Computed values

Compound  Space group  Theory  States at the Fermi level per eV per atom of its element (La 5d)  States at the Fermi level per eV per atom of its element (La 4f)  States at the Fermi level per eV per atom of its element (Ga 4s)  States at the Fermi level per eV per atom of its element (Ga 4p)  States at the Fermi level per eV per atom of its element (Si 3p)
orthorhombic lanthanum gallium silicide La3Ga3Si  Imm2  r²SCAN  0.97  0.069  0.012  0.29  0.13